Within r2SCAN+rVV10, MgNi(CN2)2 (Pnnm) is found to have a total spin moment per formula unit of 0.00 μB.
Within r²SCAN, CrB-type YCo is found to have a total magnetic moment per formula unit of 0.00 μB.
rocksalt lanthanum monotelluride was studied in PBEsol, where its total spin moment equals 0.00 μB/formula unit.
Within PBEsol, Sr₂NbRuO₆ (I4/m) is found to have a net magnetic moment of 0.99 μB/formula unit.
Within PBE, berlinite-type boron phosphate is found to have a total spin moment of 0.00 μB per formula unit.
Within r2SCAN+rVV10, Al₆(C₃H₈N₆)F₂₀·2H₂O (Fmm2) is found to have a magnetic moment of 0.00 μB per formula unit.
Within r²SCAN, HfV₂Ga₄ (I4/mmm) is found to have a total magnetic moment of 0.00 μB/formula unit.
Within rev-vdW-DF2, Ga₂AsSeBr (Cmc2₁) is found to have a net magnetic moment of 0.00 μB/formula unit.